First-principles data

When GaAlCr2O6 (R3) is calculated with r²SCAN+U, the closest Al–O contact distance is 1.86 Å, the closest Ga–O contact distance is 1.91 Å and the closest Cr–O contact distance is 1.98 Å.
When In₃GaAlAs₃Sb₂ (Cm) is calculated with hybrid DFT (HSE06), the calculated energy gap is 0.00 eV.
We ran hybrid DFT (HSE06) on BaSBr (C2/m) and found that its formation enthalpy is -1.90 eV/atom.
We ran rVV10 on ZrVI₆ (P-31m) (under an applied pressure of 2 GPa) (remark: not the ground state) and found that its lowest optical-branch frequency at the BZ center (negative for an imaginary mode) is 59.31 cm⁻¹.
We ran G0W0+BSE on rhombohedral LaOF (R-3m) (remark: doubtful) and found that its E_b (lowest direct exciton) is 1.021 eV and its index of refraction n at a wavelength of 589 nm accounting for electron-hole attraction is 1.837.
We ran r²SCAN+rVV10 shifted to the HSE06 gap on SrPb₂Se₃ (Immm) and found that its refractive index along the a axis at 589 nm is 3.74, its refractive index along the b axis at 589 nm is 5.14 and its refractive index n_c at 589 nm is 3.72.
We ran HSE06+D3 on SnSiO3 (R-3) and found that its frequency of the highest optical mode at Γ calculated with the HSE06 hybrid functional, neglecting LO–TO splitting is 829 cm⁻¹, its relative contribution of the most intense peak to the total infrared intensity at the HSE06 level is 46 %, its IR intensity of the strongest mode (HSE06) is 2406 km/mol per formula unit, its ΣI_IR/V (all modes, HSE06) is 80.64 km/mol per Å³ and its wavenumber of the most intense infrared band calculated with HSE06 is 603 cm⁻¹.
When MgSiAsP (Cc) is calculated with DFT (r2SCAN), the Si 3p PDOS per atom integrated over occupied states is 2.4, the As 4s PDOS per atom integrated over occupied states is 1.6, the band center ε_4s − E_VBM of occupied As states is -10.38 eV, the As 4p PDOS per atom integrated over occupied states is 4.1, the band center ε_4p − E_VBM of occupied As states is -2.19 eV and the P 3p PDOS per atom integrated over occupied states is 4.2.
We ran DFT (r2SCAN) on the (110) face of Hf₄Zr₃GeO₁₆ (I-4m2) and found that its surface energy σ is 1.60 J m⁻².
When La₁₀Bi₈O₂₇ (P1) is calculated with hybrid DFT (HSE06), the formation enthalpy is -2.50 eV/atom.
When La₂MnAgN (P4/mmm) is calculated with r²SCAN + spin-orbit coupling, the m_orb(Ag) for M ∥ c is -0.002 Bohr magnetons and the local orbital moment on Ag for spin quantisation along the a axis is -0.001 Bohr magnetons.
When Pd₂Au₃In₂ (C2/m) is calculated with DFT (r2SCAN), the Pd 4d PDOS per atom integrated over occupied states is 9.4, the E_F-referenced center of mass of the occupied Pd 4d partial DOS is -2.75 eV, the Au 5d PDOS per atom integrated over occupied states is 9.7, the E_F-referenced center of mass of the occupied Au 5d partial DOS is -4.73 eV, the In 5s PDOS per atom integrated over occupied states is 1.2 and the E_F-referenced center of mass of the occupied In 5s partial DOS is -6.44 eV.
When Li₃Mn₂PaSe₆ (C2/m) is calculated with DFT (r2SCAN), the volume is 21.1 Å^3/atom.
We ran DFT (LDA) on a neutral Hf interstitial in HfZrSn2S8 (C2/m) (24-atom cell, from the pure elements) (remark: doubtful: it includes the strain energy of another functional's geometry) and found that its defect formation energy is -4.54 eV.
When La3Ni2Al3 (Cmcm) is calculated with DFT (r2SCAN), the calculated energy gap is 0.00 eV.
We ran DFT (r2SCAN) on SrNiPdIn₅ (Imm2) and found that its hyperbolic window width is 0.00 eV and its mean ε2 over 800–2500 nm (interband only, no Drude term) is 42.
When YSc2Mg5 (I4/mmm) is calculated with DFT (r2SCAN), the DOS(E_F) is 0.54 per eV per atom.
When Ag₂HgGeTe₄ (I-42m) is calculated with PET-OMat-S+D3(BJ) (machine-learned potential), the lowest optical-branch frequency at the BZ center (negative for an imaginary mode) is 14.97 cm⁻¹.
We ran DFT (r2SCAN) on Zr₂AuGa (P4/mmm) and found that its DOS(E_F) is 0.84 per eV per atom.
We ran DFT (r2SCAN) on Mg₃MnN₃ (Cmcm) and found that its largest local spin moment inside an integration sphere is 1.61 Bohr magnetons.
When electrons in SrLaScO4 (Cmc21) is calculated with r²SCAN + spin-orbit coupling, the max. power factor/τ (T = 300 K) is 7.3 ×10¹⁰ W/(m K² s), the max. power factor/τ (T = 600 K) is 16 ×10¹⁰ W/(m K² s) and the max. power factor/τ (T = 900 K) is 24 ×10¹⁰ W/(m K² s).
We ran DFT (r2SCAN) on CoPdRhS₄ (Imma) and found that its mean ε2 over 800–2500 nm (interband only, no Drude term) is 15.
We ran r²SCAN+rVV10 on the (100) face of Ba₃AlAs₃ (Cmce) (terminated by 2 Ba, with 2 As beneath, from the bulk band edges) and found that its surface EA is 2.16 eV.
We ran hybrid DFT (HSE06) on Zn₂FeIrO₆ (P2₁/c) and found that its maximum magnitude of the atomic-sphere moment μ(Fe) is 3.97 Bohr magnetons, its maximum magnitude of the atomic-sphere moment μ(Ir) is 0.82 Bohr magnetons and its maximum magnitude of the atomic-sphere moment μ(O) is 0.10 Bohr magnetons.
We ran DFT (r2SCAN) on Nb4C2SbS (P-6m2) and found that its DOS(E_F) is 0.45 per eV per atom.
When Sb₇O₆F₉ (Aem2) is calculated with r²SCAN+rVV10, the mean Bader effective charge Q_B of Sb is 2.10 e, the mean Bader effective charge Q_B of O is -1.29 e and the mean Bader effective charge Q_B of F is -0.77 e.
We ran r²SCAN+rVV10 on amorphous 65.9HfO₂–12.8Al₂O₃–9.1Sc₂O₃–12.2MgO (mol%) (remark: a learned potential made the glass) and found that its mass per unit volume is 7.175 g cm⁻³, its elastic modulus (E) is 147.115 GPa, its average cation coordination number is 5.788, its average bond distance is 2.055 Å and its E_form is -3.571 eV/atom.
When Ta₅NbMo₄ (P4/mmm) is calculated with DFT (r2SCAN) (remark: metallic, and in good metals electrons carry most of the heat), the Pugh's ductility index (B/G) is 3.57, the v_l is 4.78 km s⁻¹, the transverse sound velocity is 2.16 km s⁻¹, the average sound velocity is 2.43 km s⁻¹, the Debye temperature is 282 K and the minimum phonon thermal conductivity is 0.77 W/mK.
When HfTa3Ga2 (Fmm2) is calculated with DFT (r2SCAN), the L* is 76, the a* value is 2, the CIE 1976 b* coordinate is 0.00 and the CIELAB chroma C* is 2.
When Sc4WRu5 (P4/mmm) is calculated with r²SCAN+SOC, the average DOS within approximately ±0.4 eV of the Fermi level is 0.596 states/eV per atom.
When CaMn₂NP (Cmcm) is calculated with PET-OMat-S (machine-learned potential), the volume is 12.9 Å^3/atom.
When UIrGe (Pnma) is calculated with DFT (r2SCAN), the formation enthalpy is -0.76 eV/atom.